* rhombohedral ordered Hf0.5Zr0.25Ti0.25N (space group R-3m): DFT (r2SCAN) logarithmic mean energy of the phonons that couple in r2SCAN 26.1 meV, London penetration depth without defects 42 nm, coherence length without defects in r2SCAN 46 nm, spread of the superconducting gap over the Fermi surface in r2SCAN 40 %, product of λ and the phonons' mean square energy in r2SCAN 1094 meV²